| compound | symmetry | system | method | remark | E_ads(H) from HSE06 [eV] |
|---|---|---|---|---|---|
| ZrMoN2 | #62 | (101) facet | the study of adsorption in HSE06 (starting from r2SCAN's structures) | - | -1.21 |
| delafossite silver aluminium oxide | #166 | (01-12) facet | the study of adsorption in HSE06 (starting from r2SCAN's structures) | at this coverage | 0.65 |
| zinc blende aluminum monophosphide | #216 | (110) facet | the study of adsorption in HSE06 (starting from r2SCAN+rVV10's structures) | - | 0.74 |